Calculated properties

HSE gives indium arsenate (I4_1/a) a ρ of 6.454 g/cm³, a mean NN distance of 1.778 Å, a cell length a of 4.816 Å, a cell parameter along the c axis of 11.26 Å and an avg. NN distance at the In site (8 neighbors) of 2.297 Å.
r2SCAN+rVV10 predicts that amorphous Si23Te51Se26 (remark: a learned potential made the glass) has a mass density of 4.48 g/cm³.
r2SCAN+rVV10 predicts that amorphous Al51Ti36Hf13 oxide (remark: a learned potential made the glass) has a mass density of 4.401 g/cm³, an elastic modulus of 135.421 GPa, a mean number of nearest neighbours around a cation of 5.255, a bond length (mean) of 1.909 Å and an energy of formation of -3.310 eV/atom.
r²SCAN gives Y2MoN3 (Cmcm) a ρ of 6.61 g/cm³, a decomposition energy (negative if stable) of 233 meV/atom and a cohesion energy of 6.00 eV/atom.
r2SCAN+rVV10 predicts that amorphous Si49Te51 (remark: a learned potential made the glass) has a mass density of 4.08 g/cm³.
r2SCAN+rVV10 gives SnMo2Se5 (P1) a ρ of 6.43 g/cm³, a decomposition energy (negative if stable) of 20 meV/atom and a cohesion energy of 4.29 eV/atom.
r²SCAN predicts that NbTiSe4 (Cmmm) has a ρ of 5.461 g/cm³, a mean NN distance of 2.518 Å, a cell length a of 8.806 Å, a unit-cell edge length b of 8.936 Å, a cell parameter along the c axis of 3.529 Å and an avg. NN distance at the Nb site (6 neighbors) of 2.577 Å.
r2SCAN+rVV10 predicts that Ta2NbMoTe8 (Imm2) has a ρ of 8.04 g/cm³.